DFT results

Ba2Pd3AuBi4 (space group P-4m2) / r2SCAN+rVV10 / energy above hull: 18 meV/atom / cohesive energy: 3.85 eV/atom / states at Fermi level: 0.46 per eV per atom / unenhanced Sommerfeld coefficient: 10.8 mJ/(mol K²) / density: 10.18 g/cm³ / formation energy with spin-orbit coupling: -0.637 eV/atom